wurtzite aluminum nitride, [11$\bar{2}$0] axis strained by -2.25%, remaining dimensions unchanged; MEAM (force field); strain energy per atom: 5.720 meV atom⁻¹; uniaxial stress σ (positive in tension): -8.066 GPa
C (Fd-3m), +1.6% biaxial strain in the (001) plane; DFT (PBE); strain energy per atom: 10.15 meV atom⁻¹; direction-averaged in-plane stress σ$_{ip}$ (positive for tension): 17.30 GPa
GeSSe (P3m1, no. 156), [0001] axis strained uniaxially by -1.5%; r2SCAN+D3(BJ); strain energy per atom: 0.662 meV atom⁻¹; uniaxial stress σ (positive in tension): -0.479 GPa
B1 barium telluride, (110) plane strained biaxially by -1%; PET-OMat-S+D3(BJ) (machine-learned potential); strain energy per atom: 1.595 meV atom⁻¹; direction-averaged in-plane stress σ$_{ip}$ (positive for tension): -0.602 GPa
Ge3SiO8 (C2/m), +2.25% uniaxial strain along [100], other dimensions held; rigid-ion Morse (force field); strain energy per atom: 6.067 meV atom⁻¹; uniaxial stress σ (positive in tension): 9.136 GPa
cristobalite-type boron phosphate, (110) biaxial strain, ε$_∥$ = +1.5%, ε$_⊥$ = 0; DFT (PBEsol); strain energy per atom: 2.400 meV atom⁻¹; direction-averaged in-plane stress σ$_{ip}$ (positive for tension): 2.573 GPa
GeSi$_3$ (Fmm2, no. 42), [100] axis strained uniaxially by +2%; PET-OMat-S (machine-learned potential); strain energy per atom: 4.030 meV atom⁻¹; uniaxial stress σ (positive in tension): 2.836 GPa
Ge$_3$Si (P3m1, no. 156), (0001) biaxial strain, ε$_∥$ = -4.5%, ε$_⊥$ = 0; PET-OMat-S+D3(BJ) (machine-learned potential); strain energy per atom: 56.04 meV atom⁻¹; direction-averaged in-plane stress σ$_{ip}$ (positive for tension): -9.892 GPa
MgZnO$_2$ (R$\bar{3}$m, no. 166), [1$\bar{1}$00] axis strained uniaxially by +1.6%; DFT (LDA); strain energy per atom: 2.116 meV atom⁻¹; uniaxial stress σ (positive in tension): 4.502 GPa
SnSiO4 (Cmmm), +3.6% shear strain between [100] and [001]; DFT (PBEsol); strain energy per atom: 8.216 meV atom⁻¹; tangential stress: 7.310 GPa
antiperovskite Ca$_3$NSb, [001] axis strained by +3.6%, remaining dimensions unchanged; DFT (PBEsol); strain energy per atom: 10.71 meV atom⁻¹; uniaxial stress σ (positive in tension): 4.144 GPa
CaCN$_2$ (calcium cyanamide) (R$\bar{3}$m, no. 166), (0001) plane strained biaxially by +0.75%; WC; strain energy per atom: 0.552 meV atom⁻¹; direction-averaged in-plane stress σ$_{ip}$ (positive for tension): 0.816 GPa
antifluorite Na2Se (Fm-3m), +1.5% uniaxial strain along [001]; DFT (LDA); strain energy per atom: 0.550 meV atom⁻¹; uniaxial stress σ (positive in tension): 0.630 GPa
In$_2$GaN$_3$ (P$\bar{3}$m1, no. 164), (0001) plane strained biaxially by +3%; GFN1-xTB (tight binding); strain energy per atom: 13.97 meV atom⁻¹; direction-averaged in-plane stress σ$_{ip}$ (positive for tension): 5.427 GPa
Y$_2$C (diyttrium carbide) (R$\bar{3}$m, no. 166), (0001) biaxial strain, ε$_∥$ = +4.5%, ε$_⊥$ = 0; PET-OMat-S (machine-learned potential); strain energy per atom: 46.56 meV atom⁻¹; direction-averaged in-plane stress σ$_{ip}$ (positive for tension): 6.818 GPa
wurtzite SiGe, (0001) plane strained biaxially by +2.4%; GFN1-xTB (tight binding); strain energy per atom: 12.81 meV atom⁻¹; direction-averaged in-plane stress σ$_{ip}$ (positive for tension): 3.514 GPa